Calculated properties

LiCd2AlTe4 in I-4, #82
functional: HSE06
calculated band gap: 2.31 eV